Simulation summary

[r²SCAN] rhombohedral CaC₆: phonon energy at 50% accumulation of the 77 K electrical resistivity = 12 meV
[PBEsol + SOC] CaPtSi (P2₁3, no. 198): phonon energy at 50% accumulation of the 77 K electrical resistivity = 7.9 meV
[r²SCAN] Sr2MgAu4Al3 (P-4m2): phonon energy at 50% accumulation of the 77 K electrical resistivity = 5.7 meV
[PBEsol + SOC] PtSnSi (R-3m, no. 166): phonon energy at 50% accumulation of the 77 K electrical resistivity = 7.0 meV